At the r2SCAN+SOC level, holes in monoclinic Mo3Ag2Te3O16 (space group C2, #5) (remark: The holes are so heavy that they may hop rather than move in bands, which the calculation assumes) shows a thermopower at 900 K for a doping level of 1e+18 cm⁻³ of 778 μV/K, a thermopower at 900 K for a doping level of 1e+19 cm⁻³ of 580 μV/K, a thermopower at 900 K for a doping level of 1e+20 cm⁻³ of 381 μV/K and a thermopower at 900 K for a doping level of 1e+21 cm⁻³ of 181 μV/K.
At the r2SCAN meta-GGA level, the (130) surface of Be3GePN5 (space group Pna21) (remark: may be polar) shows a surface energy of 2.01 J/m^2.
According to r2SCAN meta-GGA, tetragonal Ga2CuV (space group P4/mmm, #123) has a minimum copper–gallium bond distance d_min of 2.64 Å and a minimum vanadium–gallium bond distance d_min of 2.64 Å.
At the r2SCAN meta-GGA level, tetragonal CuPt2Fe (space group P4/mmm, #123) shows a R at λ = 450 nm of 64 %, a R at λ = 550 nm of 62 %, a R at λ = 633 nm of 64 % and a R at λ = 650 nm of 63 %.
According to HSE06+SOC, holes in Na2Mg(SeO4)2·2H2O (space group P-1) (remark: The holes are so heavy that they may hop rather than move in bands, which the calculation assumes) has a thermopower at 900 K for a doping level of 1e+18 cm⁻³ of 876 μV/K, a thermopower at 900 K for a doping level of 1e+19 cm⁻³ of 678 μV/K, a thermopower at 900 K for a doping level of 1e+20 cm⁻³ of 480 μV/K and a thermopower at 900 K for a doping level of 1e+21 cm⁻³ of 283 μV/K.
At the HSE06 hybrid DFT level, hexagonal MoVS4 (space group P-6m2, #187) shows a calculated lowest direct bandgap of 0.68 eV.
According to DFT (PBEsol), Mg2Hg4S4TeSe (space group Cm) has a mean atomic volume of 26.5 Å³ per atom.
At the r2SCAN+rVV10 level, LaOS(201) (Cmce) with a RuAl(100) (Pm-3m) overlayer shows a shortest distance across the interface of 2.06 Å and an interface dipole potential of 1.60 eV.
According to r2SCAN meta-GGA, YIrH6 (space group R-3m) has an energy above hull (E_hull) of 0.0 meV per atom, a cohesive energy Ec of 3.68 eV/atom, a volumetric mass density of 7.13 g/cm3 and a formation energy with SOC of -0.525 eV/atom.
At the HSE06 hybrid DFT level, Vac_O in monoclinic NbAlSr4O8 (space group P21/c, #14) (Wyck. 4e, frac. coords [0.05, 0.71, 0.87]) (remark: further charges may be stable) shows a (+/2+) defect level above the top of the valence band of 3.36 eV and a (+/2+) defect level below the bottom of the conduction band of 1.25 eV.
According to r2SCAN meta-GGA, orthorhombic Al3GaTi2 (space group Cmmm, #65) has a R at λ = 450 nm of 47 %, a R at λ = 550 nm of 57 %, a R at λ = 633 nm of 55 % and a R at λ = 650 nm of 55 %.
According to r2SCAN meta-GGA, orthorhombic Au2Pd6Ni (space group Fmmm, #69) has a magnetic moment at the Ni site of 1.27 Bohr magnetons and a magnetic moment at the Au site of 0.03 Bohr magnetons.